Simulation summary

crystal; space group; method; mean Sb-site bond distance (CN = 4) [Å]
Zn2Sb2O7; C2/m; r2SCAN meta-GGA; 1.910